Calculated properties

Crystal	Space group	Theory	Spacing between the uppermost valence band and the next one of like spin [eV]
Na4MnCl6F	I-4m2, No. 119	r2SCAN+U+rVV10	0.49